Within r²SCAN+rVV10, CsAgScCl6 (space group C2) is found to have a magnetisation of 0.040 T.
Li2YNpF8 (lithium yttrium neptunium fluoride) (space group I-4, No. 82) was studied in r²SCAN+U, where its magnetisation equals 0.31 T.
Within r²SCAN, Zr3Co8Ni (space group R3m) is found to have a magnetisation of 0.75 T and a spin polarisation at Fermi level of -44 %.
Within r²SCAN, Fe2AlSi (iron aluminum silicide) (space group P4/mmm, No. 123) is found to have a magnetisation of 0.11 T and a spin polarisation at Fermi level of -58 %.
Within r²SCAN, Ag2ZrF7 (space group C2/c) is found to have a magnetisation of 0.097 T.
Within r²SCAN, FeNi5Pt6 (space group Immm) is found to have a magnetisation of 0.75 T and a spin polarisation at Fermi level of -64 %.
intermetallic Ti2Ga (space group P63/mmc, No. 194) was studied in r²SCAN, where its magnetisation equals 0.18 T and its spin polarisation at Fermi level equals 24 %.
Within r²SCAN, intermetallic Ca5Au2Bi (space group I4/mcm, No. 140) is found to have a magnetisation of 0.018 T and a spin polarisation at Fermi level of 20 %.